Simulation summary

## K2LiSi4As5Te2 (No. 36)
r2SCAN results
unit-cell volume (Z = 4): 1514 Å³

## BaNi2Sc8O15 (No. 36)
r²SCAN+U results
unit-cell volume: 1252 Å³
number of formula units Z: 4
volume per atom: 12.04 Å³